Simulation summary

Calculations on tetragonal Mo2Rh3Zn (space group P4/mmm) with DFT-r2SCAN yield an E above hull of 6 meV atom⁻¹, a cohesive energy E_c of 5.13 eV per atom, a N(E_F) of 0.55 per eV per atom, a bare electronic specific heat coefficient γ of 7.80 mJ/(mol K²) and a theoretical density of 11.09 g/cm^3.